Computed values

| Crystal | Space group | System | Theory | Result | experiment |
|---|---|---|---|---|---|
| Sc2InN3 | Immm | - | r2SCAN | lowest optical phonon at the zone centre (negative if imaginary) 141.8 cm⁻¹; mean linear thermal expansion coefficient at 300 K 8.310 10⁻⁶/K; mean Grüneisen parameter at 300 K 1.841; heat capacity at constant pressure at 300 K 119.34 J/(mol K); entropy at 298.15 K 110.64 J/(mol K) | - |
| Au3SnSb | No. 11 | - | r2SCAN+rVV10 | energy above hull 83 meV/atom; cohesive energy 3.53 eV/atom; states at Fermi level 0.28 per eV per atom; unenhanced Sommerfeld coefficient 3.35 mJ/(mol K²); density 11.56 g/cm³; formation energy with spin-orbit coupling 0.016 eV/atom | - |
| Ta4NbRu | No. 123 | - | r2SCAN | energy above hull 26 meV/atom; cohesive energy 7.64 eV/atom; states at Fermi level 0.69 per eV per atom; unenhanced Sommerfeld coefficient 9.78 mJ/(mol K²); density 14.8 g/cm³; formation energy with spin-orbit coupling -0.220 eV/atom | - |
| RuCu4Ag4 | No. 139 | - | PBEsol+DMFT | electronic heat capacity coefficient γ 28.233 mJ/(mol K²) | - |
| MgP6N12H4 | No. 64 | - | r2SCAN | isochoric heat capacity (50 K) 16 J/(mol K); isochoric heat capacity (100 K) 71 J/(mol K); isochoric heat capacity (200 K) 189 J/(mol K); isochoric heat capacity (298 K) 281 J/(mol K); isochoric heat capacity (600 K) 432 J/(mol K); isochoric heat capacity (1000 K) 501 J/(mol K) | - |
| NbS2 (niobium disulfide) | No. 166 | - | PBEsol+DMFT | electronic heat capacity coefficient γ 5.334 mJ/(mol K²) | NbS2 (phase not stated): Sommerfeld coefficient 10.71 mJ/(mol K²) |
| La2MgHfO6 | No. 14 | - | r2SCAN | vibrational entropy (50 K) 17 J/(mol K); vibrational entropy (100 K) 59 J/(mol K); vibrational entropy (200 K) 148 J/(mol K); vibrational entropy (298 K) 222 J/(mol K); vibrational entropy (600 K) 376 J/(mol K); vibrational entropy (1000 K) 499 J/(mol K) | - |
| Tb3Co7Be2 | No. 166 | - | PBEsol, harmonic, at constant volume | harmonic heat capacity at 298 K by PBEsol 270 J/(mol K) | - |
| YV2Al4 | No. 139 | on the lattice of YTi2Al4 | PBEsol+DMFT | electronic heat capacity coefficient γ 15.043 mJ/(mol K²) | - |
| Rb2ScSe3 | No. 63 | - | r2SCAN+rVV10 | energy above hull 76 meV/atom; cohesive energy 3.87 eV/atom; states at Fermi level 0.08 per eV per atom; unenhanced Sommerfeld coefficient 1.20 mJ/(mol K²); density 3.87 g/cm³ | - |
| SrCrRhP2 | No. 119 | - | r2SCAN | energy above hull 0.0 meV/atom; cohesive energy 4.47 eV/atom; states at Fermi level 0.34 per eV per atom; unenhanced Sommerfeld coefficient 4.05 mJ/(mol K²); density 5.46 g/cm³ | - |
| BaCuO2 (barium cuprate) | No. 63 | - | r2SCAN | isochoric heat capacity (50 K) 20.8 J/(mol K); isochoric heat capacity (100 K) 46.8 J/(mol K); isochoric heat capacity (200 K) 74.4 J/(mol K); isochoric heat capacity (298 K) 85.6 J/(mol K); isochoric heat capacity (600 K) 95.6 J/(mol K); isochoric heat capacity (1000 K) 98.4 J/(mol K) | - |
| MgZr2Ir2 | No. 71 | - | r2SCAN | energy above hull 50 meV/atom; cohesive energy 6.22 eV/atom; states at Fermi level 0.72 per eV per atom; unenhanced Sommerfeld coefficient 8.50 mJ/(mol K²); density 10.58 g/cm³; formation energy with spin-orbit coupling -0.747 eV/atom | - |
| Ni4TeS3 | No. 6 | - | PBEsol+DMFT | electronic heat capacity coefficient γ 17.816 mJ/(mol K²) | - |
| LiZnScN2 | P3m1 | - | a learned potential, quasi-harmonic to first order, at constant pressure, without any electrons' part, on a structure that the potential relaxed and DFT didn't | heat capacity at constant pressure at 300 K by a learned potential 94.0 J/(mol K) | - |
| Sr3Zn2Ga | P4/mmm | - | r2SCAN | energy above hull 60 meV/atom; cohesive energy 2.11 eV/atom; states at Fermi level 0.59 per eV per atom; unenhanced Sommerfeld coefficient 8.40 mJ/(mol K²); density 4.38 g/cm³ | - |
| Sr2Pd4AuGe3 | P-4m2 | - | r2SCAN | energy above hull 51 meV/atom; cohesive energy 4.17 eV/atom; states at Fermi level 0.45 per eV per atom; unenhanced Sommerfeld coefficient 10.6 mJ/(mol K²); density 8.36 g/cm³; formation energy with spin-orbit coupling -0.666 eV/atom | - |
| h-zirconium ruthenium phosphide (ZrRuP) | - | - | r2SCAN | energy above hull 17 meV/atom; cohesive energy 6.33 eV/atom; states at Fermi level 0.76 per eV per atom; unenhanced Sommerfeld coefficient 5.37 mJ/(mol K²); density 8.12 g/cm³ | - |
| Ba2Cu2FeO6 | No. 12 | - | r2SCAN+U | energy above hull 148 meV/atom; states at Fermi level 0.22 per eV per atom; unenhanced Sommerfeld coefficient 5.8 mJ/(mol K²); density 6.01 g/cm³ | - |
| Mg2RhIr | No. 225 | - | r2SCAN | energy above hull 52 meV/atom; cohesive energy 4.38 eV/atom; states at Fermi level 0.56 per eV per atom; unenhanced Sommerfeld coefficient 5.24 mJ/(mol K²); density 9.67 g/cm³; formation energy with spin-orbit coupling -0.368 eV/atom | - |
| Mg3Ta2O8 | No. 15 | - | r2SCAN | isochoric heat capacity (50 K) 34 J/(mol K); isochoric heat capacity (100 K) 90 J/(mol K); isochoric heat capacity (200 K) 182 J/(mol K); isochoric heat capacity (298 K) 237 J/(mol K); isochoric heat capacity (600 K) 296 J/(mol K); isochoric heat capacity (1000 K) 313 J/(mol K) | - |
| CaLa2Ni2 | No. 65 | - | r2SCAN | energy above hull 3 meV/atom; cohesive energy 4.06 eV/atom; states at Fermi level 0.86 per eV per atom; unenhanced Sommerfeld coefficient 10.15 mJ/(mol K²); density 5.41 g/cm³ | - |
| Y4SeS3 | No. 221 | - | r2SCAN | energy above hull 31 meV/atom; cohesive energy 5.66 eV/atom; states at Fermi level 0.46 per eV per atom; unenhanced Sommerfeld coefficient 8.56 mJ/(mol K²); density 5.05 g/cm³ | - |
| Ca2Au6In | No. 164 | - | r2SCAN | energy above hull 37 meV/atom; cohesive energy 3.59 eV/atom; states at Fermi level 0.29 per eV per atom; unenhanced Sommerfeld coefficient 6.12 mJ/(mol K²); density 11.8 g/cm³; formation energy with spin-orbit coupling -0.575 eV/atom | - |